DFT results

When Ga3Tb (space group P63/mmc, No. 194) is calculated with r2SCAN meta-GGA, the phonon entropy Sph(50 K) is 17.6 J/(mol K), the phonon entropy Sph(100 K) is 57.2 J/(mol K), the phonon entropy Sph(200 K) is 115.6 J/(mol K), the phonon entropy Sph(298 K) is 153.6 J/(mol K), the phonon entropy Sph(600 K) is 222.0 J/(mol K) and the phonon entropy Sph(1000 K) is 272.4 J/(mol K).
We ran r2SCAN+U on V2CoK2O7 (space group P-421m, No. 113) and found that its phonon entropy Sph(50 K) is 34 J/(mol K), its phonon entropy Sph(100 K) is 97 J/(mol K), its phonon entropy Sph(200 K) is 208 J/(mol K), its phonon entropy Sph(298 K) is 292 J/(mol K), its phonon entropy Sph(600 K) is 469 J/(mol K) and its phonon entropy Sph(1000 K) is 614 J/(mol K).
We ran r2SCAN meta-GGA on WTa2Ba4O12 (space group R3m, No. 160) and found that its phonon entropy Sph(50 K) is 44 J/(mol K), its phonon entropy Sph(100 K) is 141 J/(mol K), its phonon entropy Sph(200 K) is 321 J/(mol K), its phonon entropy Sph(298 K) is 462 J/(mol K), its phonon entropy Sph(600 K) is 752 J/(mol K) and its phonon entropy Sph(1000 K) is 984 J/(mol K).
We ran r2SCAN meta-GGA on IrMn3 (space group P63/mmc, No. 194) and found that its phonon entropy Sph(50 K) is 10.8 J/(mol K), its phonon entropy Sph(100 K) is 40.4 J/(mol K), its phonon entropy Sph(200 K) is 93.2 J/(mol K), its phonon entropy Sph(298 K) is 129.6 J/(mol K), its phonon entropy Sph(600 K) is 196.8 J/(mol K) and its phonon entropy Sph(1000 K) is 247.2 J/(mol K).
We ran r2SCAN meta-GGA on Pt5Ni (space group Cmmm, No. 65) and found that its phonon entropy Sph(50 K) is 30.6 J/(mol K), its phonon entropy Sph(100 K) is 91.2 J/(mol K), its phonon entropy Sph(200 K) is 180.0 J/(mol K), its phonon entropy Sph(298 K) is 236.4 J/(mol K), its phonon entropy Sph(600 K) is 339.0 J/(mol K) and its phonon entropy Sph(1000 K) is 415.2 J/(mol K).
We ran r2SCAN meta-GGA on pyrochlore Ir2Gd2O7 and found that its phonon entropy Sph(50 K) is 19 J/(mol K), its phonon entropy Sph(100 K) is 62 J/(mol K), its phonon entropy Sph(200 K) is 151 J/(mol K), its phonon entropy Sph(298 K) is 228 J/(mol K), its phonon entropy Sph(600 K) is 394 J/(mol K) and its phonon entropy Sph(1000 K) is 527 J/(mol K).
When Al4ZnS7 (space group Pmn21, No. 31) is calculated with r2SCAN+rVV10, the phonon entropy Sph(50 K) is 30 J/(mol K), the phonon entropy Sph(100 K) is 94 J/(mol K), the phonon entropy Sph(200 K) is 211 J/(mol K), the phonon entropy Sph(298 K) is 305 J/(mol K), the phonon entropy Sph(600 K) is 496 J/(mol K) and the phonon entropy Sph(1000 K) is 644 J/(mol K).
When TiCu3Cs2F12 (space group P21/c, No. 14) is calculated with r2SCAN meta-GGA, the phonon entropy Sph(50 K) is 83 J/(mol K), the phonon entropy Sph(100 K) is 200 J/(mol K), the phonon entropy Sph(200 K) is 394 J/(mol K), the phonon entropy Sph(298 K) is 538 J/(mol K), the phonon entropy Sph(600 K) is 826 J/(mol K) and the phonon entropy Sph(1000 K) is 1049 J/(mol K).
When InLa2O2 (space group I4/mmm, No. 139) is calculated with r2SCAN meta-GGA, the phonon entropy Sph(50 K) is 28.5 J/(mol K), the phonon entropy Sph(100 K) is 67.0 J/(mol K), the phonon entropy Sph(200 K) is 127.0 J/(mol K), the phonon entropy Sph(298 K) is 169.5 J/(mol K), the phonon entropy Sph(600 K) is 251.5 J/(mol K) and the phonon entropy Sph(1000 K) is 314.0 J/(mol K).
When CuAl2-type FeZr2 is calculated with r2SCAN meta-GGA, the phonon entropy Sph(50 K) is 12.3 J/(mol K), the phonon entropy Sph(100 K) is 40.5 J/(mol K), the phonon entropy Sph(200 K) is 83.7 J/(mol K), the phonon entropy Sph(298 K) is 111.9 J/(mol K), the phonon entropy Sph(600 K) is 163.2 J/(mol K) and the phonon entropy Sph(1000 K) is 201.0 J/(mol K).
We ran r2SCAN meta-GGA on RuBa2H6 (space group Fm-3m, No. 225) and found that its phonon entropy Sph(50 K) is 21.6 J/(mol K), its phonon entropy Sph(100 K) is 57.6 J/(mol K), its phonon entropy Sph(200 K) is 108.0 J/(mol K), its phonon entropy Sph(298 K) is 148.5 J/(mol K), its phonon entropy Sph(600 K) is 247.5 J/(mol K) and its phonon entropy Sph(1000 K) is 342.0 J/(mol K).
We ran r2SCAN+U+rVV10 on Fe2Cs3Br9 (space group P63/mmc, No. 194) and found that its phonon entropy Sph(50 K) is 147 J/(mol K), its phonon entropy Sph(100 K) is 319 J/(mol K), its phonon entropy Sph(200 K) is 535 J/(mol K), its phonon entropy Sph(298 K) is 669 J/(mol K), its phonon entropy Sph(600 K) is 910 J/(mol K) and its phonon entropy Sph(1000 K) is 1088 J/(mol K).
We ran r2SCAN+rVV10 on ordered Cd0.5Zn0.5Te (space group P-4m2, No. 115) and found that its phonon entropy Sph(50 K) is 17.2 J/(mol K), its phonon entropy Sph(100 K) is 39.2 J/(mol K), its phonon entropy Sph(200 K) is 69.2 J/(mol K), its phonon entropy Sph(298 K) is 88.4 J/(mol K), its phonon entropy Sph(600 K) is 122.6 J/(mol K) and its phonon entropy Sph(1000 K) is 148.0 J/(mol K).
When Rb2Ge2S5 (space group C2/c, No. 15) is calculated with r2SCAN+rVV10, the phonon entropy Sph(50 K) is 56.7 J/(mol K), the phonon entropy Sph(100 K) is 132.3 J/(mol K), the phonon entropy Sph(200 K) is 244.8 J/(mol K), the phonon entropy Sph(298 K) is 322.2 J/(mol K), the phonon entropy Sph(600 K) is 471.6 J/(mol K) and the phonon entropy Sph(1000 K) is 584.1 J/(mol K).
We ran r2SCAN meta-GGA on M'-type TaDyO4 and found that its phonon entropy Sph(50 K) is 8.4 J/(mol K), its phonon entropy Sph(100 K) is 31.2 J/(mol K), its phonon entropy Sph(200 K) is 79.2 J/(mol K), its phonon entropy Sph(298 K) is 120.0 J/(mol K), its phonon entropy Sph(600 K) is 209.4 J/(mol K) and its phonon entropy Sph(1000 K) is 282.0 J/(mol K).
When Ba7GeB6O18 (space group R-3, No. 148) is calculated with r2SCAN meta-GGA, the phonon entropy Sph(50 K) is 77 J/(mol K), the phonon entropy Sph(100 K) is 221 J/(mol K), the phonon entropy Sph(200 K) is 480 J/(mol K), the phonon entropy Sph(298 K) is 678 J/(mol K), the phonon entropy Sph(600 K) is 1120 J/(mol K) and the phonon entropy Sph(1000 K) is 1491 J/(mol K).
We ran r2SCAN+U on NiTi2O10P2 (space group P21/c, No. 14) and found that its phonon entropy Sph(50 K) is 9 J/(mol K), its phonon entropy Sph(100 K) is 45 J/(mol K), its phonon entropy Sph(200 K) is 140 J/(mol K), its phonon entropy Sph(298 K) is 226 J/(mol K), its phonon entropy Sph(600 K) is 429 J/(mol K) and its phonon entropy Sph(1000 K) is 604 J/(mol K).
When SrBiO(AsO4) (space group P-1) is calculated with r2SCAN meta-GGA, the phonon entropy Sph(50 K) is 20.8 J/(mol K), the phonon entropy Sph(100 K) is 61.6 J/(mol K), the phonon entropy Sph(200 K) is 135.2 J/(mol K), the phonon entropy Sph(298 K) is 192.0 J/(mol K), the phonon entropy Sph(600 K) is 312.8 J/(mol K) and the phonon entropy Sph(1000 K) is 409.6 J/(mol K).
When W2Ba3O9 (space group R-3c, No. 167) is calculated with r2SCAN meta-GGA, the phonon entropy Sph(50 K) is 48 J/(mol K), the phonon entropy Sph(100 K) is 126 J/(mol K), the phonon entropy Sph(200 K) is 258 J/(mol K), the phonon entropy Sph(298 K) is 360 J/(mol K), the phonon entropy Sph(600 K) is 573 J/(mol K) and the phonon entropy Sph(1000 K) is 742 J/(mol K).
When TaZn2N3 (space group Cmc21, No. 36) is calculated with r2SCAN meta-GGA, the phonon entropy Sph(50 K) is 9.6 J/(mol K), the phonon entropy Sph(100 K) is 36.6 J/(mol K), the phonon entropy Sph(200 K) is 86.4 J/(mol K), the phonon entropy Sph(298 K) is 127.2 J/(mol K), the phonon entropy Sph(600 K) is 216.0 J/(mol K) and the phonon entropy Sph(1000 K) is 288.6 J/(mol K).
When AgRuS2O8 (space group C2/m, No. 12) is calculated with r2SCAN meta-GGA, the phonon entropy Sph(50 K) is 29 J/(mol K), the phonon entropy Sph(100 K) is 76 J/(mol K), the phonon entropy Sph(200 K) is 161 J/(mol K), the phonon entropy Sph(298 K) is 232 J/(mol K), the phonon entropy Sph(600 K) is 392 J/(mol K) and the phonon entropy Sph(1000 K) is 532 J/(mol K).
In the lab, Co (P63/mmc) shows a standard entropy of 30.07 J/(mol K) (298.15 K). When Co (space group P4132) is calculated with r2SCAN meta-GGA, the phonon entropy Sph(50 K) is 2.3 J/(mol K), the phonon entropy Sph(100 K) is 8.9 J/(mol K), the phonon entropy Sph(200 K) is 21.3 J/(mol K), the phonon entropy Sph(298 K) is 30.2 J/(mol K), the phonon entropy Sph(600 K) is 46.9 J/(mol K) and the phonon entropy Sph(1000 K) is 59.5 J/(mol K).
When Rb2MoO3(SeO3) (space group Pnma) is calculated with r2SCAN meta-GGA, the phonon entropy Sph(50 K) is 42 J/(mol K), the phonon entropy Sph(100 K) is 106 J/(mol K), the phonon entropy Sph(200 K) is 205 J/(mol K), the phonon entropy Sph(298 K) is 278 J/(mol K), the phonon entropy Sph(600 K) is 429 J/(mol K) and the phonon entropy Sph(1000 K) is 550 J/(mol K).
We ran r2SCAN+rVV10 on Ni3Cs2S4 (space group P63/mmc, No. 194) and found that its phonon entropy Sph(50 K) is 43.2 J/(mol K), its phonon entropy Sph(100 K) is 108.0 J/(mol K), its phonon entropy Sph(200 K) is 214.2 J/(mol K), its phonon entropy Sph(298 K) is 291.6 J/(mol K), its phonon entropy Sph(600 K) is 440.1 J/(mol K) and its phonon entropy Sph(1000 K) is 553.5 J/(mol K).